Calculated properties

compound	symmetry	functional	result
Hf2ZrFe9	R-3m	DFT (r2SCAN)	main component V<sub>zz</sub> of the EFG tensor at Hf 4.40 ×10²¹ V/m²; EFG asymmetry (Hf) 0.00; Hf quadrupolar coupling constant C<sub>Q</sub> (absolute value) 359 MHz; highest nuclear quadrupole resonance frequency of hafnium 76.9 MHz; main component V<sub>zz</sub> of the EFG tensor at Zr 6.54 ×10²¹ V/m²; EFG asymmetry (Zr) 0.00
orthorhombic LaNiZn<sub>2</sub>Al	Imm2, no. 44	DFT (r2SCAN)	main component V<sub>zz</sub> of the EFG tensor at La 8.22 ×10²¹ V/m²; EFG asymmetry (La) 0.13; La quadrupolar coupling constant C<sub>Q</sub> (absolute value) 40.9 MHz; highest nuclear quadrupole resonance frequency of lanthanum 8.75 MHz; main component V<sub>zz</sub> of the EFG tensor at Ni 1.86 ×10²¹ V/m²; EFG asymmetry (Ni) 0.13
Sr6As2N	P21/c	r²SCAN+rVV10	main component V<sub>zz</sub> of the EFG tensor at As -5.96 ×10²¹ V/m²; EFG asymmetry (As) 0.72; As quadrupolar coupling constant C<sub>Q</sub> (absolute value) 44.9 MHz; highest nuclear quadrupole resonance frequency of arsenic 24.3 MHz; main component V<sub>zz</sub> of the EFG tensor at N -1.40 ×10²¹ V/m²; EFG asymmetry (N) 0.74
monoclinic NaLiHfTe<sub>3</sub>	P2<sub>1</sub>/m, no. 11	r²SCAN+rVV10	main component V<sub>zz</sub> of the EFG tensor at Na 0.48 ×10²¹ V/m²; EFG asymmetry (Na) 0.50; Na quadrupolar coupling constant C<sub>Q</sub> (absolute value) 1.21 MHz; highest nuclear quadrupole resonance frequency of sodium 0.629 MHz; main component V<sub>zz</sub> of the EFG tensor at Li -0.034 ×10²¹ V/m²; EFG asymmetry (Li) 0.39
tetragonal TaNi<sub>5</sub>Zn<sub>2</sub>	I4/mmm, no. 139	DFT (r2SCAN)	main component V<sub>zz</sub> of the EFG tensor at Ta -1.69 ×10²¹ V/m²; EFG asymmetry (Ta) 0.00; Ta quadrupolar coupling constant C<sub>Q</sub> (absolute value) 130 MHz; highest nuclear quadrupole resonance frequency of tantalum 27.8 MHz; main component V<sub>zz</sub> of the EFG tensor at Zn -1.93 ×10²¹ V/m²; EFG asymmetry (Zn) 0.00
SrPdBi	P63/mmc	r²SCAN+rVV10	main component V<sub>zz</sub> of the EFG tensor at Sr -0.83 ×10²¹ V/m²; EFG asymmetry (Sr) 0.00; Sr quadrupolar coupling constant C<sub>Q</sub> (absolute value) 6.11 MHz; highest nuclear quadrupole resonance frequency of strontium 1.02 MHz; main component V<sub>zz</sub> of the EFG tensor at Pd 3.74 ×10²¹ V/m²; EFG asymmetry (Pd) 0.00
Sc4Ir2ZnGa	R-3m	DFT (r2SCAN)	main component V<sub>zz</sub> of the EFG tensor at Zn -0.09 ×10²¹ V/m²; EFG asymmetry (Zn) 0.00; Zn quadrupolar coupling constant C<sub>Q</sub> (absolute value) 0.261 MHz; highest nuclear quadrupole resonance frequency of zinc 0.078 MHz; main component V<sub>zz</sub> of the EFG tensor at Ga 0.09 ×10²¹ V/m²; EFG asymmetry (Ga) 0.00
tetragonal La<sub>6</sub>InAl	P4/mmm, no. 123	DFT (r2SCAN)	main component V<sub>zz</sub> of the EFG tensor at In 1.04 ×10²¹ V/m²; EFG asymmetry (In) 0.00; In quadrupolar coupling constant C<sub>Q</sub> (absolute value) 19.5 MHz; highest nuclear quadrupole resonance frequency of indium 3.24 MHz; main component V<sub>zz</sub> of the EFG tensor at Al -0.21 ×10²¹ V/m²; EFG asymmetry (Al) 0.00
tetragonal AgSbSeS	P4/mmm, no. 123	DFT (r2SCAN)	main component V<sub>zz</sub> of the EFG tensor at Se 20.4 ×10²¹ V/m²; EFG asymmetry (Se) 0.00; main component V<sub>zz</sub> of the EFG tensor at S -11.3 ×10²¹ V/m²; EFG asymmetry (S) 0.00; S quadrupolar coupling constant C<sub>Q</sub> (absolute value) 19.0 MHz; highest nuclear quadrupole resonance frequency of sulfur 9.51 MHz
hexagonal Nb<sub>4</sub>GeC<sub>2</sub>S	P-6m2, no. 187	DFT (r2SCAN)	main component V<sub>zz</sub> of the EFG tensor at S 3.02 ×10²¹ V/m²; EFG asymmetry (S) 0.00; S quadrupolar coupling constant C<sub>Q</sub> (absolute value) 5.06 MHz; highest nuclear quadrupole resonance frequency of sulfur 2.53 MHz
rhombohedral RbZn<sub>2</sub>(BO<sub>3</sub>)Br<sub>2</sub>	R32, no. 155	DFT (r2SCAN)	main component V<sub>zz</sub> of the EFG tensor at O -6.32 ×10²¹ V/m²; EFG asymmetry (O) 0.91; O quadrupolar coupling constant C<sub>Q</sub> (absolute value) 3.91 MHz; highest nuclear quadrupole resonance frequency of oxygen 1.05 MHz; main component V<sub>zz</sub> of the EFG tensor at Br 20.8 ×10²¹ V/m²; EFG asymmetry (Br) 0.00
Ti2V3Co	R-3m	DFT (r2SCAN)	main component V<sub>zz</sub> of the EFG tensor at Ti -2.91 ×10²¹ V/m²; EFG asymmetry (Ti) 0.00; Ti quadrupolar coupling constant C<sub>Q</sub> (absolute value) 17.4 MHz; highest nuclear quadrupole resonance frequency of titanium 3.72 MHz; main component V<sub>zz</sub> of the EFG tensor at V -0.92 ×10²¹ V/m²; EFG asymmetry (V) 0.47
K3MnCl6	P21/c	r²SCAN+U+rVV10	main component V<sub>zz</sub> of the EFG tensor at Mn -5.15 ×10²¹ V/m²; EFG asymmetry (Mn) 0.10; Mn quadrupolar coupling constant C<sub>Q</sub> (absolute value) 41.1 MHz; highest nuclear quadrupole resonance frequency of manganese 12.3 MHz
orthorhombic HfTi<sub>2</sub>NiCu<sub>2</sub>Al<sub>3</sub>	Amm2, no. 38	DFT (r2SCAN)	main component V<sub>zz</sub> of the EFG tensor at Cu -3.39 ×10²¹ V/m²; EFG asymmetry (Cu) 0.15; Cu quadrupolar coupling constant C<sub>Q</sub> (absolute value) 18.1 MHz; highest nuclear quadrupole resonance frequency of copper 9.06 MHz
tetragonal HgSnPo	P4/nmm, no. 129	r²SCAN+rVV10	main component V<sub>zz</sub> of the EFG tensor at Sn -7.96 ×10²¹ V/m²; EFG asymmetry (Sn) 0.00; main component V<sub>zz</sub> of the EFG tensor at Po -3.33 ×10²¹ V/m²; EFG asymmetry (Po) 0.00
Sr2TmNbO6	Imm2	DFT (r2SCAN)	main component V<sub>zz</sub> of the EFG tensor at Sr -1.04 ×10²¹ V/m²; EFG asymmetry (Sr) 0.04; Sr quadrupolar coupling constant C<sub>Q</sub> (absolute value) 7.64 MHz; highest nuclear quadrupole resonance frequency of strontium 1.27 MHz; main component V<sub>zz</sub> of the EFG tensor at Nb 0.37 ×10²¹ V/m²; EFG asymmetry (Nb) 0.19
tetragonal NbFe<sub>2</sub>B<sub>2</sub>	I4/mmm, no. 139	DFT (r2SCAN)	main component V<sub>zz</sub> of the EFG tensor at Nb -4.15 ×10²¹ V/m²; EFG asymmetry (Nb) 0.00; Nb quadrupolar coupling constant C<sub>Q</sub> (absolute value) 32.1 MHz; highest nuclear quadrupole resonance frequency of niobium 5.35 MHz; main component V<sub>zz</sub> of the EFG tensor at Fe 0.98 ×10²¹ V/m²; EFG asymmetry (Fe) 0.26
orthorhombic K<sub>2</sub>MnPo<sub>2</sub>	Ibam, no. 72	r²SCAN+rVV10	main component V<sub>zz</sub> of the EFG tensor at K -0.52 ×10²¹ V/m²; EFG asymmetry (K) 0.08; K quadrupolar coupling constant C<sub>Q</sub> (absolute value) 0.753 MHz; highest nuclear quadrupole resonance frequency of potassium 0.377 MHz; main component V<sub>zz</sub> of the EFG tensor at Mn -0.60 ×10²¹ V/m²; EFG asymmetry (Mn) 0.84
BaSnSi2O6	Cmcm	DFT (r2SCAN)	main component V<sub>zz</sub> of the EFG tensor at Si -2.69 ×10²¹ V/m²; EFG asymmetry (Si) 0.89
monoclinic CsSnAs	C2/m, no. 12	r²SCAN+rVV10	main component V<sub>zz</sub> of the EFG tensor at As -8.36 ×10²¹ V/m²; EFG asymmetry (As) 0.83; As quadrupolar coupling constant C<sub>Q</sub> (absolute value) 62.8 MHz; highest nuclear quadrupole resonance frequency of arsenic 34.8 MHz
cubic InVF<sub>6</sub>	Fm-3m, no. 225	r²SCAN+U	main component V<sub>zz</sub> of the EFG tensor at In 0.177 ×10²¹ V/m²; EFG asymmetry (In) 0.00; In quadrupolar coupling constant C<sub>Q</sub> (absolute value) 3.30 MHz; highest nuclear quadrupole resonance frequency of indium 0.551 MHz; main component V<sub>zz</sub> of the EFG tensor at V 8.16 ×10²¹ V/m²; EFG asymmetry (V) 0.00
rhombohedral Zr<sub>3</sub>Ni<sub>8</sub>Zn	R3m, no. 160	DFT (r2SCAN)	main component V<sub>zz</sub> of the EFG tensor at Zn -0.39 ×10²¹ V/m²; EFG asymmetry (Zn) 0.00; Zn quadrupolar coupling constant C<sub>Q</sub> (absolute value) 1.14 MHz; highest nuclear quadrupole resonance frequency of zinc 0.342 MHz
Y3Co6Al2	Im-3m	DFT (r2SCAN)	main component V<sub>zz</sub> of the EFG tensor at Al 1.95 ×10²¹ V/m²; EFG asymmetry (Al) 0.00; Al quadrupolar coupling constant C<sub>Q</sub> (absolute value) 6.90 MHz; highest nuclear quadrupole resonance frequency of aluminum 2.07 MHz
LiNiOF2	P21/c	r²SCAN+U	main component V<sub>zz</sub> of the EFG tensor at Li -0.108 ×10²¹ V/m²; EFG asymmetry (Li) 0.87; Li quadrupolar coupling constant C<sub>Q</sub> (absolute value) 0.105 MHz; highest nuclear quadrupole resonance frequency of lithium 0.058 MHz; main component V<sub>zz</sub> of the EFG tensor at O 29.7 ×10²¹ V/m²; EFG asymmetry (O) 0.25
monoclinic Sr<sub>2</sub>SnO(PO<sub>4</sub>)<sub>2</sub>	C2/c, no. 15	DFT (r2SCAN)	main component V<sub>zz</sub> of the EFG tensor at Sn -23.0 ×10²¹ V/m²; EFG asymmetry (Sn) 0.04
trigonal Ba<sub>2</sub>(BO<sub>3</sub>)Br	P-3m1, no. 164	DFT (r2SCAN)	main component V<sub>zz</sub> of the EFG tensor at B 2.68 ×10²¹ V/m²; EFG asymmetry (B) 0.00; B quadrupolar coupling constant C<sub>Q</sub> (absolute value) 2.63 MHz; highest nuclear quadrupole resonance frequency of boron 1.31 MHz; main component V<sub>zz</sub> of the EFG tensor at O -4.87 ×10²¹ V/m²; EFG asymmetry (O) 0.88
orthorhombic BaCuO<sub>2</sub>	Cmcm, no. 63	DFT (r2SCAN)	main component V<sub>zz</sub> of the EFG tensor at Ba -13.5 ×10²¹ V/m²; EFG asymmetry (Ba) 0.53; Ba quadrupolar coupling constant C<sub>Q</sub> (absolute value) 77.1 MHz; highest nuclear quadrupole resonance frequency of barium 40.3 MHz; main component V<sub>zz</sub> of the EFG tensor at Cu -1.99 ×10²¹ V/m²; EFG asymmetry (Cu) 0.68
monoclinic Cs<sub>3</sub>AmO<sub>2</sub>Cl<sub>4</sub>	C2/c, no. 15	r²SCAN+rVV10	main component V<sub>zz</sub> of the EFG tensor at O 3.90 ×10²¹ V/m²; EFG asymmetry (O) 0.02; O quadrupolar coupling constant C<sub>Q</sub> (absolute value) 2.41 MHz; highest nuclear quadrupole resonance frequency of oxygen 0.724 MHz
K4NaPa3Se8	R-3m	r²SCAN+rVV10	main component V<sub>zz</sub> of the EFG tensor at Na 0.17 ×10²¹ V/m²; EFG asymmetry (Na) 0.00; Na quadrupolar coupling constant C<sub>Q</sub> (absolute value) 0.438 MHz; highest nuclear quadrupole resonance frequency of sodium 0.219 MHz
orthorhombic MoRh<sub>2</sub>Ir	Cmcm, no. 63	DFT (r2SCAN)	main component V<sub>zz</sub> of the EFG tensor at Mo -2.40 ×10²¹ V/m²; EFG asymmetry (Mo) 0.56; Mo quadrupolar coupling constant C<sub>Q</sub> (absolute value) 1.28 MHz; highest nuclear quadrupole resonance frequency of molybdenum 0.363 MHz; main component V<sub>zz</sub> of the EFG tensor at Rh 1.26 ×10²¹ V/m²; EFG asymmetry (Rh) 0.82
monoclinic LiAgPdF<sub>5</sub>	C2/c, no. 15	DFT (r2SCAN)	main component V<sub>zz</sub> of the EFG tensor at Li 0.044 ×10²¹ V/m²; EFG asymmetry (Li) 0.95; Li quadrupolar coupling constant C<sub>Q</sub> (absolute value) 0.042 MHz; highest nuclear quadrupole resonance frequency of lithium 0.024 MHz; main component V<sub>zz</sub> of the EFG tensor at Ag 9.85 ×10²¹ V/m²; EFG asymmetry (Ag) 0.34
olivine-type Cd<sub>2</sub>GeO<sub>4</sub>	-	DFT (r2SCAN)	main component V<sub>zz</sub> of the EFG tensor at Ge -4.09 ×10²¹ V/m²; EFG asymmetry (Ge) 0.96; Ge quadrupolar coupling constant C<sub>Q</sub> (absolute value) 19.4 MHz; highest nuclear quadrupole resonance frequency of germanium 2.97 MHz